DFT results

We ran r2SCAN on Ca₃CuZn₃ intermetallic (C2/m) and found that its real part of the dielectric function at 633 nm is -12 and its absorptive part ε2 of the complex permittivity for 633 nm light is 9.9.
When CoNi (R-3m) is calculated with r2SCAN, the real part of the dielectric function at 633 nm is -11 and the absorptive part ε2 of the complex permittivity for 633 nm light is 22.
We ran r2SCAN on Mg₂Ni₃Si (magnesium nickel silicide) (P6₃/mmc) and found that its real part of the dielectric function at 633 nm is -8.7 and its absorptive part ε2 of the complex permittivity for 633 nm light is 16.
When TiNiRhGe (titanium nickel rhodium germanide) (I-4m2) is calculated with r2SCAN, the real part of the dielectric function at 633 nm is 11 and the absorptive part ε2 of the complex permittivity for 633 nm light is 25.
We ran r2SCAN on Sr₃Pt₄Zn₇ intermetallic (C2/m) and found that its real part of the dielectric function at 633 nm is -12 and its absorptive part ε2 of the complex permittivity for 633 nm light is 16.
We ran r2SCAN on YbRh₂ intermetallic (Fd-3m) and found that its real part of the dielectric function at 633 nm is -19 and its absorptive part ε2 of the complex permittivity for 633 nm light is 23.
When Sc₃Au₄Si₄ (scandium gold silicide) (Immm) is calculated with r2SCAN, the real part of the dielectric function at 633 nm is 7.3 and the absorptive part ε2 of the complex permittivity for 633 nm light is 23.
When HfNbAl₄ intermetallic (F-43m) is calculated with r2SCAN, the real part of the dielectric function at 633 nm is 6.9 and the absorptive part ε2 of the complex permittivity for 633 nm light is 28.